Calculated properties

| Crystal | Symmetry | Method | Result |
|---|---|---|---|
| Pd₆Cu₆InSn₂ | C2/m, #12 | PET-MAD-S 1.6 (machine-learned potential) | volume of the conventional unit cell (Z = 2) 443.3 Å³ |
| RbBe₂Sb₂ | I4/mmm, #139 | r2SCAN+rVV10 | cell volume V 245.0 Å³; number of atoms in the cell 10; volume per atom 24.50 Å³ |
| PtAsP | P213 | DFT-r2SCAN | conventional cell volume (Z = 4) 201.8 Å³; volume per atom 16.82 Å³ |
| PbZn₃Te₄ | I4̄2m, #121 | DFT-PBEsol | unit cell volume (Z = 2) 510.9 Å³ |
| ZnSnN2 | P21/c | DFT-r2SCAN | volume of the unit cell (Z = 4) 226.6 Å³; volume per atom 14.17 Å³ |
| Al4P3As | Pm | PET-OMAD-S+D3(BJ) (machine-learned potential) | unit cell volume 327.9 Å³; number of atoms in the cell 16 |
| O3-type sodium cobalt oxide | - | PET-OMat-S (machine-learned potential) | conventional cell volume (hexagonal axes) 115.4 Å³; number of formula units Z 3 |
| Pt₂AuZn₃ | P4/mmm, #123 | MACE-MPA-0 (machine-learned potential) | unit cell volume (6 atoms) 90.39 Å³ |